DFT results

With r2SCAN, we obtain for V3Cr5 in Cmmm a magnetization of 0.22 T and an electron spin polarisation at εF of -71 %.

Calculations on CrRuP (chromium ruthenium phosphide) in P-62m with r2SCAN yield a magnetization of 0.31 T and an electron spin polarisation at εF of -14 %.

With r2SCAN, we obtain for UCo6Ge6 in P6/mmm a magnetization of 0.19 T and an electron spin polarisation at εF of 19 %.

Calculations on the La-Ag-Al compound La3Ag2Al in P-3m1 with r2SCAN yield a magnetization of 0.020 T and an electron spin polarisation at εF of 11 %.

Calculations on CeCo9Ge4 (cerium cobalt germanide) in I4/mcm with r2SCAN yield a magnetization of 0.88 T and an electron spin polarisation at εF of 3 %.

With r2SCAN+U, we obtain for Mg14NiCrO16 (magnesium nickel chromium oxide) in P4/mmm a magnetization of 0.21 T and an electron spin polarisation at εF of -12 %.

Calculations on Ca2MgPtO6 (calcium magnesium platinum oxide) in C2/m with r2SCAN yield a magnetization of 0.20 T and an electron spin polarisation at εF of -88 %.

With r2SCAN, we obtain for FePdPt14 in Amm2 a magnetization of 0.39 T and an electron spin polarisation at εF of -7 %.

Calculations on Nb2WFe in P4/mmm with r2SCAN yield a magnetization of 0.23 T and an electron spin polarisation at εF of 27 %.

With r2SCAN+U, we obtain for Ac2FePuO8 (actinium iron plutonium oxide) in P-1 a magnetization of 0.25 T.

Calculations on LiVF4 in P21/c with r2SCAN+U yield a magnetization of 0.36 T.

With r2SCAN, we obtain for the Ni-Rh-Pd compound NiRh4Pd in P4/mmm a magnetization of 0.48 T and an electron spin polarisation at εF of 12 %.

With r2SCAN+U, we obtain for Ba7MnFe6F34 (barium manganese iron fluoride) in C2/m a magnetization of 0.079 T.

With r2SCAN, we obtain for Na2CrSe3 (sodium chromium selenide) in C2/m a magnetization of 0.18 T and an electron spin polarisation at εF of 58 %.

With r2SCAN+U, we obtain for Mg3Ti9O20 in P1 a magnetization of 0.032 T.

With r2SCAN+U, we obtain for Cr2O3F in Imma a magnetization of 0.97 T and an electron spin polarisation at εF of 100 %.

Calculations on the Sc-Mn-Pd compound Sc3MnPd12 in P4/mmm with r2SCAN yield a magnetization of 0.21 T and an electron spin polarisation at εF of -1 %.

With r2SCAN+U, we obtain for Rb2NaNpF6 (rubidium sodium neptunium fluoride) in C2/m a magnetization of 0.25 T.

Calculations on Ag3Sc3NpS8 (silver scandium neptunium sulfide) in R-3m with r2SCAN yield a magnetization of 0.11 T.

With r2SCAN+U, we obtain for NaCo2F6 (sodium cobalt fluoride) in C2/m a magnetization of 0.72 T.

With r2SCAN+U, we obtain for CaFeSnF6 in P42nm a magnetization of 0.33 T.

Calculations on Eu2H3P3O9 in P-1 with r2SCAN yield a magnetization of 0.62 T.

Calculations on CsCrPuO6 (cesium chromium plutonium oxide) in Imma with r2SCAN yield a magnetization of 0.25 T and an electron spin polarisation at εF of 100 %.

With r2SCAN, we obtain for Tl4MnIn3S8 (thallium manganese indium sulfide) in R-3m a magnetization of 0.13 T and an electron spin polarisation at εF of 80 %.